DFT results

With r2SCAN with HSE06 band edges, we obtain for O vacancy in Mg3Al14O24 (Cm) (site 2a at 0.27 0 0.63) (remark: further charges may be stable) a ZPL of the conduction-band-to-defect transition (initial charge state +2) of 3.54 eV, a lattice relaxation energy for electron capture by the +2 charge state of 1.57 eV, an average phonon energy for electron capture in charge state +2 of 61 meV, a lower limit of the Huang-Rhys parameter for electron capture at q = +2 of 25.6, a classical electron capture barrier ΔE<sub>b</sub> (initial charge +2) of 0.62 eV and an emission maximum assuming radiative electron capture by a center of charge +2 of 1.97 eV.
With r2SCAN with HSE06 band edges, we obtain for interstitial F in rhombohedral ZnPdF<sub>6</sub> (#148) a no-phonon line energy for hole trapping by the defect in charge state -1 of 2.88 eV, a Franck-Condon shift d<sub>FC</sub> for capture of a hole by a center of charge -1 of 1.09 eV, a mean phonon energy E<sub>ph</sub> for capture of a hole by the -1 charge state of 21 meV, a HR factor S, lower limit (h⁺ capture, charge state -1) of 52.8, a classical activation energy for non-radiative capture of a hole by the defect with charge -1 of 0.73 eV and a PL band maximum ħω_max for radiative capture of a VBM hole in charge state -1 of 1.79 eV.
With DD-RSH-CAM, we obtain for Ba on the C site in 4H-silicon carbide (#186) (2b site (1/3, 2/3, 0.44)) (remark: further charges may be stable) a no-phonon line energy for hole trapping by the defect in charge state +1 of 2.00 eV, a Franck-Condon shift d<sub>FC</sub> for capture of a hole by a center of charge +1 of 0.19 eV, a mean phonon energy E<sub>ph</sub> for capture of a hole by the +1 charge state of 79 meV, a HR factor S, lower limit (h⁺ capture, charge state +1) of 2.3, a classical activation energy for non-radiative capture of a hole by the defect with charge +1 of 4.44 eV and a PL band maximum ħω_max for radiative capture of a VBM hole in charge state +1 of 1.81 eV.
With r2SCAN with HSE06 band edges, we obtain for F on the O site in okayamalite (Ca<sub>2</sub>SiB<sub>2</sub>O<sub>7</sub>) (Wyckoff 4e, x = 0.36, y = 0.86, z = 0.75) a no-phonon line energy for hole trapping by the defect in charge state -1 of 5.64 eV, a Franck-Condon shift d<sub>FC</sub> for capture of a hole by a center of charge -1 of 2.59 eV, a mean phonon energy E<sub>ph</sub> for capture of a hole by the -1 charge state of 84 meV, a HR factor S, lower limit (h⁺ capture, charge state -1) of 30.9, a classical activation energy for non-radiative capture of a hole by the defect with charge -1 of 0.90 eV and a PL band maximum ħω_max for radiative capture of a VBM hole in charge state -1 of 3.05 eV.